We ran r2SCAN on Li2Si in R-3m and found that its R at λ = 450 nm is 18 %, its R at λ = 550 nm is 42 %, its R at λ = 633 nm is 53 % and its R at λ = 650 nm is 54 %.
When zinc hexafluorostannate (ZnSnF6) in R-3 (at 600 K) is calculated with r2SCAN, the cubic anharmonicity of the forces at classical thermal amplitudes as a percentage of the harmonic term is 27, the percent 4-phonon contribution to τ⁻¹ of heat-carrying phonons is 21 and the coherences' conductivity κC as a percentage of total lattice thermal conductivity is 20.
When NaBCl4 in I-42m is calculated with r2SCAN, the E above hull is 13 meV/atom, the cohesive energy of the solid is 3.51 eV/atom and the crystallographic density Dx is 2.08 g/cc.
When Pb6AmF15 in R3m is calculated with r2SCAN, the nearest-neighbour Am–F distance is 2.39 Å, the nearest-neighbour Pb–F distance is 2.39 Å and the shortest F–F bond length is 2.41 Å.
When Y3Cu2Ag4 in C2/m is calculated with r2SCAN, the unscreened Drude plasma energy is 4.44 eV, the minimum unscreened plasma energy over polarizations is 3.15 eV, the lowest volume plasmon energy Ep is 11.04 eV, the −ε1/ε2 at 633 nm is 1.2, the solar-weighted absorptance of an optically thick sample is 30 % and the light transmittance τv of a 10 nm layer is 44 %.
When TiCoNiAl in F-43m is calculated with r2SCAN, the nearest-neighbour Co–Al distance is 2.54 Å, the nearest-neighbour Ti–Co distance is 2.54 Å and the nearest-neighbour Ti–Ni distance is 2.54 Å.
When BiRhSbO6 in P-31c is calculated with r2SCAN, the electronic density of states N(EF) with SO coupling is 0.53 per eV per atom.
We ran r2SCAN+U on FeV3(PO4)6 in R3 and found that its K/μ is 1.42, its longitudinal elastic wave velocity (vl) is 6.36 km/s, its shear sound velocity is 3.83 km/s, its Debye velocity is 4.24 km/s, its TD is 542 K and its amorphous limit of the lattice thermal conductivity is 1.4 W/m-K.
We ran r2SCAN on Pd5BiSb in P4/mmm and found that its DOS at the Fermi level is 0.69 per eV per atom.
When YNi4Au in F-43m is calculated with r2SCAN, the volume is 13.8 A^3/atom.
When 3R-calcium digermanide is calculated with r2SCAN, the temperature coefficient of resistance (TCR) at 300 K is 0.36 % per K, the resistivity ρ at T = 77 K is 8.3 micro-ohm cm, the 300 K resistivity of a 8 nm line along the most conductive of the three axes is 90 micro-ohm cm, the current-weighted electron mean free path at 300 K is 16 nm, the transport relaxation time τtr (Drude model, 300 K) is 27 fs and the κel at 300 K from the Wiedemann–Franz relation is 14 W/m-K.
When Ag6Al5 in Cm is calculated with r2SCAN, the average QTAIM atomic volume of Ag is 19.3 Å³ and the average QTAIM atomic volume of Al is 13.1 Å³.
When dibarium ferrite (Ba2Fe2O5) in P21 is calculated with r2SCAN+U, the modulus of elasticity in shear is 47 GPa and the E is 119 GPa.
When Mg3Pt3Zn2 in Immm is calculated with r2SCAN, the modulus of elasticity in shear is 56 GPa and the E is 147 GPa.
When A15 V3Ir is calculated with PBEsol, the formation energy is -0.50 eV/atom.
We ran r2SCAN on InHf5S8 in C2/m and found that its imaginary part of the dielectric constant due to interband transitions at 3 eV is 5.6 and its imaginary part of the dielectric constant due to interband transitions at 5 eV is 6.1.
When LaZnFe2O6 in Pm is calculated with r2SCAN+U shifted to the HSE06 gap, the n(0) is 3.17, the ε∞ is 10.1, the index of refraction at 589 nm is 2.21, the Δn(λ → ∞) is 1.568, the refractive-index anisotropy at 589 nm is 0.914 and the threshold energy for direct absorption of 1 per micrometer is 1.23 eV.
We ran PBEsol on Sc3Au4 in I4/mmm and found that its volume is 18.8 A^3/atom.
We ran r2SCAN on L10 FeNi in P4/mmm (at 600 K) (remark: metallic, and in good metals electrons carry most of the heat; by PBEsol, their part is 270 W/(m K) at 300 K; the lattice part leaves out scattering by electrons, so may be too high) and found that its lattice thermal conductivity is 18 W/m-K, its phonon thermal conductivity of the isotopically pure crystal is 19 W/m-K, its lattice contribution to the thermal conductivity with 100 nm grains is 16 W/m-K, its lattice contribution to the thermal diffusivity is 5.0 mm²/s, its constant-volume volumetric heat capacity ρc_v is 3.63 MJ/(m³ K) and its heat-capacity-weighted mean anharmonic linewidth relative to frequency (%) is 1.3.
We ran r2SCAN + spin-orbit coupling on WFe5Al4 in P4/mmm and found that its magnetocrystalline anisotropy coefficient is 2.32 MJ/m³ and its magnetocrystalline anisotropy energy is 0.37 meV per magnetic atom.
When P4mm BaTiO3(100) deposited on P-3m1 SrMg2Bi2(0001) is calculated with r2SCAN+rVV10, the interface separation energy is 1.34 J m⁻² and the smallest cross-interface atomic separation is 2.03 Å.
We ran HSE06 on PdSiTe4 in C2/m and found that its calculated SOC-corrected band gap is 0.00 eV.
We ran r2SCAN on LiCu4 in I4/m and found that its bulk modulus B is 116 GPa.
When KCa12Si4O18(SO4)2F in R-3m is calculated with r2SCAN + spin-orbit coupling, the valence-band spin-splitting energy is 0.00 meV, the VB spin-splitting coefficient α is 0.00 eV Å, the spin splitting of the conduction band is 0.00 meV and the conduction-band spin-splitting coefficient α is 0.00 eV Å.